Simulation summary

HSE06 hybrid DFT gives Ag2 Ca1 La1 [Immm] a unit cell volume (8 atoms) of 216.3 Å³ and a volume per atom of 27.04 Å³. r2SCAN+D3(BJ)-ATM predicts that ordered Hf0.5Ti0.5O2 [P4/mmm] has a volume of the conventional unit cell (6 atoms) of 59.82 Å³. MACE-MPA-0 (machine-learned potential) gives O6 Ru1 Sr2 Ti1 [I4/m] a volume of the conventional unit cell (Z = 2) of 249.4 Å³. HISS gives Ba1 Si1 Zn2 [R3m] a conventional cell volume (hexagonal axes) of 293.2 Å³, a number of formula units Z of 3 and a volume per atom of 24.43 Å³. r2SCAN meta-GGA gives Li3 Np2 S6 Zr1 [C2/m] a unit-cell volume (Z = 2) of 488.2 Å³. HSE06+D3 predicts that Bi1 Cs1 [P2_12_12_1] has a unit cell volume of 726.2 Å³ and a number of atoms in the cell of 16. PET-OMAD-S+D3(BJ) (machine-learned potential) gives Ba1 Ca3 Te5 Zn1 [Cm] a unit cell volume of 604.3 Å³ and a number of formula units Z of 2. PBEsol, at 300 K with vibrations, on the crystal relaxed again in that gives Er1 O4 V1 [I4_1/amd] a conventional cell volume (24 atoms) of 309.8 Å³ and a volume per atom of 12.91 Å³. r2SCAN meta-GGA predicts that TlLa2BiO7 [Imma] has a unit-cell volume of 671.0 Å³ and a number of formula units Z of 4. r2SCAN+rVV10 gives Sc2RuZn [P4/mmm] a unit cell volume (4 atoms) of 69.12 Å³. DFT (PBEsol) gives Sr4Co5Pd3Sn2Ge6 [Fmm2] a unit cell volume (Z = 4) of 1466 Å³ and a volume per atom of 18.32 Å³. r2SCAN meta-GGA gives Be1 C1 Mg2 [P6_3/mmc] a volume of the unit cell (8 atoms) of 102.6 Å³. r2SCAN+D3(BJ)-ATM predicts that Bi2 O6 Sn1 Zn1 [R3] has a unit-cell volume (hexagonal axes, Z = 3) of 400.3 Å³. r2SCAN+U predicts that Mn2 O6 Sc1 Ta1 [R3] has a cell volume V (hexagonal axes, 30 atoms) of 348.3 Å³ and a volume per atom of 11.61 Å³. DFT (PBEsol) gives Bi2 Hg4 Rb3 [C2/m] a conventional cell volume (Z = 2) of 668.0 Å³ and a volume per atom of 37.11 Å³. r2SCAN meta-GGA predicts that LuPt3B2 [P6/mmm] has a unit cell volume (6 atoms) of 83.16 Å³.